Task: estimate the DFT (PBEsol) result for Sc2GaN3 (I4/mmm).
Answer: unit cell volume 128.0 Å³, number of formula units Z 2 and volume per atom 10.67 Å³

Q: What does SevenNet-0 (machine-learned potential) give for Ti4ZnInN2 (P-6m2)?
A: The unit cell volume is 110.3 Å³ and the number of formula units Z is 1.

Task: estimate the DFT (r2SCAN) result for copper(I) tetracyanoborate (P-43m).
Answer: unit cell volume 156.2 Å³, number of atoms in the cell 10 and volume per atom 15.62 Å³

Task: estimate the DFT (PBE) result for zinc-blende SiGe (F-43m).
Answer: unit cell volume 176.8 Å³, number of atoms in the cell 8 and volume per atom 22.10 Å³

Q: What does DFT (r2SCAN) give for In₂Al (C2/c)?
A: The unit cell volume (12 atoms) is 280.2 Å³.

Task: estimate the DFT (r2SCAN) result for Ca₂Sc₂O₅ (P-3m1).
Answer: unit cell volume 110.4 Å³ and number of formula units Z 1

Task: estimate the MACE-MPA-0 (machine-learned potential) result for BaB₂ZrS₃O₃ (P1).
Answer: unit cell volume (Z = 1) 178.4 Å³

Q: What does r2SCAN+rVV10 give for Y₂Mn₂Te₅ (R-3m)?
A: The unit cell volume (hexagonal axes, 27 atoms) is 880.5 Å³.